First-principles data

crystal	symmetry	method	result
scandium aluminum nitride Sc3Al2N5	R-3m	PET-OMat-S+D3(BJ) (machine-learned potential)	cell volume (hexagonal axes) 300.8 Å³; number of atoms in the cell 30
titanium gold copper silicide Ti2AuCuSi4	P-4m2	r2SCAN meta-GGA	cell volume V (8 atoms) 115.5 Å³
Cu3Au-type Ir3Hf	-	PET-OMat-S (machine-learned potential)	unit cell volume (Z = 1) 62.35 Å³
calcium cadmium zinc selenide Ca2CdZnSe4	I-42m	DFT (PBEsol)	conventional cell volume 470.2 Å³; number of formula units Z 2
Cs2TeO2F4	C2/m	r²SCAN+rVV10	conventional cell volume 335.3 Å³; number of atoms in the cell 18
Sr3Cu2O5	Immm	r2SCAN meta-GGA	volume of the conventional unit cell (Z = 2) 278.8 Å³; volume per atom 13.94 Å³
AgAl intermetallic	P4/mmm	EAM (force field)	conventional cell volume (8 atoms) 133.8 Å³; volume per atom 16.73 Å³
TiPd7 intermetallic	I4/mmm	DFT (PBEsol)	volume of the conventional unit cell (16 atoms) 232.2 Å³
Pb4NaKRb2Sb4	Cm	r2SCAN meta-GGA	cell volume (24 atoms) 920.0 Å³; volume per atom 38.33 Å³
potassium lithium yttrium telluride KLiY2Te4	Cmcm	r²SCAN+rVV10	unit cell volume (32 atoms) 1018 Å³
Rb5Ag42 intermetallic	P-3	r²SCAN+rVV10	unit-cell volume 1148 Å³; number of atoms in the cell 47
magnesium copper scandium sulfide Mg2CuScS4	Fmm2	r2SCAN meta-GGA	cell volume 697.3 Å³; number of atoms in the cell 32
orthorhombic calcium chloride	Pnnm	HSEsol	volume of the unit cell (6 atoms) 164.8 Å³
In4GaAs3P2	R3m	vdW-DF2	unit cell volume (hexagonal axes) 888.7 Å³; number of formula units Z 3; volume per atom 29.62 Å³
cobalt nickel silicide Co2NiSi6	Immm	PET-OMAD-S (machine-learned potential)	unit cell volume 226.5 Å³; number of formula units Z 2
MAX-phase GaTi2N	-	r2SCAN meta-GGA	volume of the unit cell 103.1 Å³; number of formula units Z 2
Cd4As2I3	Pa-3	r²SCAN0	unit-cell volume (72 atoms) 2246 Å³
Ta3Au intermetallic	Fm-3m	DFT (PBEsol)	unit cell volume (Z = 4) 277.7 Å³
hafnium zirconium ruthenium arsenide HfZrRu2As2	P-4m2	DFT (PBEsol)	unit-cell volume 109.8 Å³; number of formula units Z 1; volume per atom 18.29 Å³
AlB3As4	R3m	MACE-MPA-0 (machine-learned potential)	cell volume V (hexagonal axes, Z = 3) 379.4 Å³
WNi2Al intermetallic	Fm-3m	r2SCAN meta-GGA	unit cell volume (16 atoms) 202.3 Å³
GePb2O6	C2	DFT (PBE)	unit-cell volume 249.7 Å³; number of formula units Z 2; volume per atom 13.87 Å³
Ge5As3	Pm-3m	PET-OMAD-S (machine-learned potential)	unit-cell volume 152.5 Å³; number of atoms in the cell 8
WMnLaRbO6	P21	r²SCAN+U	conventional cell volume 266.8 Å³; number of atoms in the cell 20
Nb2AsP	Pc	SevenNet-l3i5 (machine-learned potential)	unit-cell volume 135.8 Å³; number of formula units Z 2; volume per atom 16.97 Å³
Al6GaAs5Sb2	R3m	r2SCAN meta-GGA	conventional cell volume (hexagonal axes) 1036 Å³; number of atoms in the cell 42
indium gallium oxide InGaO3	R32	DFT (PBE)	unit cell volume (hexagonal axes) 349.4 Å³; number of atoms in the cell 30; volume per atom 11.65 Å³
ScIn3 intermetallic	Fm-3m	r²SCAN+SOC	unit cell volume 388.0 Å³; number of formula units Z 4
TiAl3-type Pd3In	I4/mmm	r2SCAN meta-GGA	unit cell volume (Z = 2) 127.9 Å³
corundum-type In2O3	R-3c	SevenNet-0 (machine-learned potential)	conventional cell volume (hexagonal axes) 398.6 Å³; number of formula units Z 6
PZO	P4mm	r2SCAN meta-GGA	unit cell volume (Z = 1) 73.22 Å³
scandium tantalum carbide Sc3TaC3	C2/m	r²SCAN+rVV10	unit cell volume (28 atoms) 389.5 Å³